Simulation summary

Experiment gives MoAlB (Cmcm) a density of 6.373 g/cm³. With r2SCAN+rVV10, we obtain for MoAlB MAB phase a D_calc of 6.43 g/cm³, a formation energy with respect to competing phases of -44 meV/atom, an atomization energy per atom of 5.83 eV per atom and a density of states at the Fermi energy of 0.22 per eV per atom.
Measurements on Fe2O3 (hematite, R-3c) find a density of 5200 kg/m³ (293 K). Calculations on Fe₂O₃ (P3̄m1) with HSE yield a D_calc of 4.94 g/cm³.
Calculations on Li₂AgBiSe₃ (P1̄) with r2SCAN+rVV10 yield an average volume per atom of 23.5 Å³ per atom.
Measurements on KH2AsO4 (I-42d) find a formation enthalpy of -271.5 kcal/mol (298 K). With HSE, we obtain for orthorhombic KH₂AsO₄ a heat of formation of -1.42 eV per atom.